When vanadium dioxide fluoride (VO2F) (space group #59) is calculated with HSE06, the calculated least direct gap is 3.26 eV.

When Ca4GeN4 (space group #14) (biaxially strained by +3% in the (010) plane, cell otherwise fixed) is calculated with PBEsol, the energy relative to the unstrained cell is 17.23 meV/atom and the mean in-plane stress, positive in tension is 5.653 GPa.

We ran PBEsol on NbWMo2 (space group #65) and found that its volume is 15.9 Å³/atom.

We ran r²SCAN+rVV10 on ordered Rb1.25Na0.75Te (space group #6) and found that its magnetic moment is 0.00 μB/atom.

When Mg-doped GaSe (10^18 cm⁻³) grown at 600 °C with an anion share of 1 is calculated with VASP (PBEsol), the log10 of the holes per cm³ is 17.81.

When ordered AlAs0.5Sb0.5 (space group #115) is calculated with PBE+D3(BJ), the bulk modulus is 62 GPa.

We ran HSE06 on GaAlSe2 (space group P-3m1) and found that its calculated band gap is 1.87 eV.

We ran optB86b-vdW on ZrW2N3 (space group #139) and found that its formation energy is -0.62 eV/atom.